Computed values

Formula & Space group & Theory & Remark & Formation energy [eV per atom] \\
\hline
SrRu$_{2}$Sn$_{3}$ & Cmcm & r2SCAN & - & -0.26 \\
YFeCo$_{3}$Ni & P-6m2 & r2SCAN & - & -0.09 \\
RbMgAuTe$_{2}$ & Cmme & MS2 & doubtful: it includes the strain energy of another functional's geometry & -0.75 \\
ScIn2AlN4 & R-3m & PET-OMat-S (machine-learned potential) & - & -0.57 \\
CsTl$_{2}$MgCl$_{5}$ & Immm & r²SCAN+rVV10 & - & -1.81 \\
K$_{3}$Na$_{2}$AlF$_{9}$ & P-3m1 & r2SCAN & - & -3.08 \\
ScGe$_{3}$Te$_{6}$ & P-1 & r²SCAN+rVV10 & - & -0.37 \\
Ba5Hg & C2/m & PBEsol & - & -0.19 \\
CsScGeCl$_{6}$ & P312 & r²SCAN+rVV10 & - & -1.96 \\
orthorhombic YTiO$_{3}$ & - & r²SCAN+D3 & - & -3.58 \\
AgFe$_{2}$SbTe$_{4}$ & Aem2 & PBEsol & not the ground state & 0.22 \\
CoNi$_{2}$P & I-4 & PBEsol & - & -0.50 \\
Y4Au3Zn & P4/mmm & PET-OMAD-S (machine-learned potential) & - & -0.74 \\
Ac$_{6}$NpO$_{12}$ & R-3 & r2SCAN & - & -3.62 \\
AgIn$_{2}$F$_{7}$ & R-3m & PBEsol & - & -2.13 \\
BaCu$_{2}$InS$_{4}$ & I222 & HSE06 & - & -0.88 \\